{"compound": "CoPt2Pd2", "space_group": "I4mm", "method": "DFT (PBEsol)", "elastic tensor component C13 [GPa]": 190.0, "elastic tensor component C33 [GPa]": 313.0, "elastic tensor component C44 [GPa]": 106.7, "maximum local spin moment [μB]": 2.030, "Poisson's ratio from the Hill-averaged bulk and shear moduli": 0.331, "longitudinal sound velocity v_l (polycrystalline) [km s⁻¹]": 4.792}
{"compound": "Bi2CuAgO4", "space_group": "P-6m2", "method": "DFT (PBEsol)", "elastic tensor component C13 [GPa]": 93.51, "elastic tensor component C33 [GPa]": 201.1, "elastic tensor component C44 [GPa]": 7.25, "Poisson's ratio from the Hill-averaged bulk and shear moduli": 0.417}
{"compound": "MoAg2", "space_group": "R-3m", "method": "DFT (PBEsol)", "elastic tensor component C13 [GPa]": 90.07, "elastic tensor component C33 [GPa]": 256.0, "elastic tensor component C44 [GPa]": 41.05, "orientationally averaged unscreened plasma frequency [eV]": 7.290, "ω_p (basal plane) [eV]": 7.609, "c-axis Drude plasma frequency [eV]": 6.605}
{"compound": "MgMoN2", "space_group": "R-3m", "method": "r2SCAN meta-GGA", "elastic tensor component C13 [GPa]": 149.8, "elastic tensor component C33 [GPa]": 444.7, "elastic tensor component C44 [GPa]": 144.1, "Poisson's ratio from the Hill-averaged bulk and shear moduli": 0.241, "longitudinal sound velocity v_l (polycrystalline) [km s⁻¹]": 8.477, "polycrystalline transverse sound velocity [km s⁻¹]": 4.954}
{"compound": "VW3Se7Te", "space_group": "P3m1", "method": "rVV10", "elastic tensor component C13 [GPa]": 14.09, "elastic tensor component C33 [GPa]": 54.37, "elastic tensor component C44 [GPa]": 13.42, "maximum local spin moment [μB]": 0.912, "Poisson's ratio from the Hill-averaged bulk and shear moduli": 0.239}
{"compound": "NbRuPtAl", "space_group": "I-4m2", "method": "DFT (PBEsol)", "elastic tensor component C13 [GPa]": 187.9, "elastic tensor component C33 [GPa]": 356.4, "elastic tensor component C44 [GPa]": 66.20, "Poisson's ratio from the Hill-averaged bulk and shear moduli": 0.367}
{"compound": "CrTiSiC3", "space_group": "P3m1", "method": "DFT (PBEsol)", "elastic tensor component C13 [GPa]": 115.4, "elastic tensor component C33 [GPa]": 341.3, "elastic tensor component C44 [GPa]": 5.42, "maximum local spin moment [μB]": 1.378, "Poisson's ratio from the Hill-averaged bulk and shear moduli": 0.411}
{"compound": "TaV2C3", "space_group": "P-6m2", "method": "DFT (PBEsol)", "elastic tensor component C13 [GPa]": 164.1, "elastic tensor component C33 [GPa]": 698.0, "elastic tensor component C44 [GPa]": 84.27, "maximum local spin moment [μB]": 0.469, "Poisson's ratio from the Hill-averaged bulk and shear moduli": 0.303, "longitudinal sound velocity v_l (polycrystalline) [km s⁻¹]": 7.286}
{"compound": "ordered Na0.5Li0.5GaS2", "space_group": "I-4", "method": "DFT (PBEsol)", "elastic tensor component C13 [GPa]": 36.87, "elastic tensor component C33 [GPa]": 39.79, "elastic tensor component C44 [GPa]": 25.80, "Poisson's ratio from the Hill-averaged bulk and shear moduli": 0.337, "longitudinal sound velocity v_l (polycrystalline) [km s⁻¹]": 4.604, "polycrystalline transverse sound velocity [km s⁻¹]": 2.281}